Task: estimate the r²SCAN+rVV10 result for orthorhombic Ag₂AsSe₃ in Imm2.
Answer: formation energy -0.08 eV per atom